| formula | symmetry | case | functional | result |
|---|---|---|---|---|
| NiP$_2$O$_7$ | P2$_1$ | - | r²SCAN+U | electron Frohlich coupling 0.702; electron polaron binding 68 meV; electron polaron mass 1.1 m_e; mean longitudinal polar phonon 96 meV |
| SrAg$_2$Te$_2$ | C2/c | (010) surface, d$_{slab}$ = 8.8 Å | r²SCAN+D3(BJ)-ATM | surface energy 0.6 J/m² |
| Zr$_5$Sn$_2$Ge$_2$ | Cmce | - | r²SCAN | plasma frequency 2.60 eV; rms Fermi velocity 3.04 ×10⁵ m/s; resistivity times mean free path 23.3 ×10⁻¹⁶ Ω m²; lowest plasma frequency 1.93 eV; highest plasma frequency 2.90 eV; resistivity times mean free path along best axis 19.4 ×10⁻¹⁶ Ω m² |
| Zr$_{13}$In$_3$ | Amm2 | - | r²SCAN | mean Bader charge (Zr) 0.27 e; mean Bader charge (In) -1.19 e |